- Hf$_2$W$_3$VC$_6$ (P3m1): DFT (PBEsol) unit cell volume 126.8 Å³, number of atoms in the cell 12
- MoW$_3$Cr$_2$Pd$_2$N$_2$ (Fmmm): r2SCAN meta-GGA cell volume V 514.9 Å³, number of atoms in the cell 40